We ran DFT-r2SCAN on Sr$_{2}$MgPd$_{2}$ (space group Immm) and found that its total spin moment is 0.00 μB per formula unit.

We ran r2SCAN+rVV10 on MnScInSe$_{3}$ (space group Cmcm) and found that its total magnetic moment per formula unit is 0.00 μB.

We ran r2SCAN+rVV10 on Bi$_{7}$TaSb$_{24}$Se$_{48}$ (space group Cm) (remark: the magnetic order is undecided) and found that its total magnetic moment per formula unit is 0.00 μB.

When Fe9Co2 (space group C2/m) is calculated with DFT-r2SCAN, the net moment per formula unit is 27.5 μB.

We ran r2SCAN+rVV10 on Ta(BF$_{4}$)F$_{4}$ (space group C2/m) and found that its net moment per formula unit is 0.00 μB.

When Sc2CoIn (space group P4/mmm) is calculated with DFT (LDA), the total spin moment is 0.35 μB/formula unit.

We ran DFT-PBE on VCrGeC (space group P6$_{3}$mc) and found that its magnetic moment is 0.00 μB/formula unit.

When EuH$_{2}$ (europium dihydride) (space group Fm$\bar{3}$m) is calculated with DFT-r2SCAN (remark: another spin order may be lower), the magnetic moment is 6.97 μB/formula unit.

We ran DFT-r2SCAN on Ti4NbC3N2 (space group Immm) and found that its magnetic moment per formula unit is 0.00 μB.

We ran DFT-PBE on CoNiCu (space group Imm2) (remark: another spin order may be lower) and found that its M$_{tot}$ is 2.27 μB per formula unit.

We ran DFT-r2SCAN on Sc$_{5}$Ge$_{2}$Sb$_{2}$ (space group Cmce) and found that its total magnetic moment per formula unit is 0.6 μB.

When Cu$_{5}$GaTe$_{4}$ (space group I$\bar{4}$2m) is calculated with r2SCAN+rVV10, the magnetic moment is 0.00 μB per formula unit.

When NiSbO$_{2}$I (space group P2$_{1}$/m) is calculated with r2SCAN+U+rVV10, the total magnetic moment per formula unit is 0.00 μB.

We ran DFT-PBEsol on ScTa3C3 (space group I4132) and found that its magnetic moment per formula unit is 0.00 μB.

We ran r2SCAN+rVV10 on ZnMoF$_{6}$ (space group C2/m) (remark: other calculations of this phase find no net moment) and found that its net moment is 2.0 μB/formula unit.

When Fe4AlGaB4 (space group C2/m) is calculated with TPSS (remark: another spin order may be lower), the magnetic moment is 5.56 μB/formula unit.